1. MoCrSe₂S₂ (space group P-6m2): r²SCAN+rVV10 (remark: may be too low, without LO-TO splitting) highest phonon frequency ω_max 463 cm^-1
2. ScAgSrS₃ (space group P2₁/m): DFT (r2SCAN) highest phonon frequency ω_max 346 cm^-1, highest Γ-point LO phonon wavenumber 346 cm^-1, average phonon wavenumber 177 cm^-1, Debye temperature from the first moment of the phonon density of states 339 K, widest phononic band gap 0 cm^-1, zero-point energy (ZPE) 32.9 meV/atom
3. kesterite SnBeCu₂Se₄: DFT (r2SCAN) highest phonon frequency ω_max 473 cm^-1, highest Γ-point LO phonon wavenumber 467 cm^-1, average phonon wavenumber 180 cm^-1, Debye temperature from the first moment of the phonon density of states 346 K, widest phononic band gap 183 cm^-1, zero-point energy (ZPE) 33.5 meV/atom
4. NH3BH3 (space group Cmc21): r²SCAN+rVV10 highest phonon frequency ω_max 3497 cm^-1, highest Γ-point LO phonon wavenumber 3497 cm^-1, average phonon wavenumber 1319 cm^-1, Debye temperature from the first moment of the phonon density of states 2531 K, widest phononic band gap 929 cm^-1, zero-point energy (ZPE) 245.4 meV/atom
5. Cu3PSe2S2 (space group Pmn21): DFT (r2SCAN) highest phonon frequency ω_max 439 cm^-1, highest Γ-point LO phonon wavenumber 434 cm^-1, average phonon wavenumber 194 cm^-1, Debye temperature from the first moment of the phonon density of states 373 K, widest phononic band gap 66 cm^-1, zero-point energy (ZPE) 36.1 meV/atom
6. NbTi₄C₄ (space group I4/m): DFT (r2SCAN) highest phonon frequency ω_max 699 cm^-1, average phonon wavenumber 412 cm^-1, Debye temperature from the first moment of the phonon density of states 790 K, widest phononic band gap 137 cm^-1, zero-point energy (ZPE) 76.6 meV/atom, gravimetric heat capacity at constant volume (298 K) 0.483 J/g·K
7. SrHf₄P₆O₂₄ (space group R-3): DFT (r2SCAN) highest phonon frequency ω_max 1242 cm^-1, highest Γ-point LO phonon wavenumber 1242 cm^-1, average phonon wavenumber 484 cm^-1, Debye temperature from the first moment of the phonon density of states 929 K, widest phononic band gap 330 cm^-1, zero-point energy (ZPE) 90.0 meV/atom
8. NiC₆N₂H₄Br₂ (space group Pmc2₁): r²SCAN+rVV10 highest phonon frequency ω_max 3221 cm^-1, average phonon wavenumber 901 cm^-1, Debye temperature from the first moment of the phonon density of states 1728 K, widest phononic band gap 853 cm^-1, zero-point energy (ZPE) 167.5 meV/atom, gravimetric heat capacity at constant volume (298 K) 0.577 J/g·K
9. Cs₂S₃ (space group Cmc2₁): r²SCAN+rVV10 highest phonon frequency ω_max 466 cm^-1, highest Γ-point LO phonon wavenumber 466 cm^-1, average phonon wavenumber 146 cm^-1, Debye temperature from the first moment of the phonon density of states 280 K, widest phononic band gap 205 cm^-1, zero-point energy (ZPE) 27.2 meV/atom
10. FeSr₂O₃ (space group Immm): r²SCAN+U highest phonon frequency ω_max 644 cm^-1, highest Γ-point LO phonon wavenumber 641 cm^-1, average phonon wavenumber 256 cm^-1, Debye temperature from the first moment of the phonon density of states 491 K, widest phononic band gap 0 cm^-1, zero-point energy (ZPE) 47.6 meV/atom
11. ordered In₀.₅Ga₁.₅O₃ (space group P-1): DFT (r2SCAN) highest phonon frequency ω_max 788 cm^-1, highest Γ-point LO phonon wavenumber 779 cm^-1, average phonon wavenumber 376 cm^-1, Debye temperature from the first moment of the phonon density of states 721 K, widest phononic band gap 0 cm^-1, zero-point energy (ZPE) 69.9 meV/atom
12. MnGeB₂O₆ (space group R-3): r²SCAN+U highest phonon frequency ω_max 1400 cm^-1, highest Γ-point LO phonon wavenumber 1400 cm^-1, average phonon wavenumber 555 cm^-1, Debye temperature from the first moment of the phonon density of states 1065 K, widest phononic band gap 264 cm^-1, zero-point energy (ZPE) 103.2 meV/atom